First-principles data

| Compound | Space group | Method | Result |
|---|---|---|---|
| ZnPdTi | P-3m1, no. 164 | r²SCAN | Ti 3d PDOS at EF (states/eV/Ti atom) 0.70; Pd 4d PDOS at EF (states/eV/Pd atom) 0.11; Zn 3d PDOS at EF (states/eV/Zn atom) 0.008 |
| TiMnGa4 | P4/mmm | r²SCAN | Ti 3d PDOS at EF (states/eV/Ti atom) 0.31; Mn 3d PDOS at EF (states/eV/Mn atom) 0.19; Ga 4s PDOS at EF (states/eV/Ga atom) 0.005; Ga 4p PDOS at EF (states/eV/Ga atom) 0.059 |
| Zn5NiZr6 | Immm, no. 71 | r²SCAN | Zr 4d PDOS at EF (states/eV/Zr atom) 0.39; Ni 3d PDOS at EF (states/eV/Ni atom) 0.49; Zn 3d PDOS at EF (states/eV/Zn atom) 0.005 |
| PtCoFe2N | P4/mmm, no. 123 | r²SCAN | Fe 3d PDOS at EF (states/eV/Fe atom) 0.74; Co 3d PDOS at EF (states/eV/Co atom) 0.67; Pt 5d PDOS at EF (states/eV/Pt atom) 0.22; N 2p PDOS at EF (states/eV/N atom) 0.16 |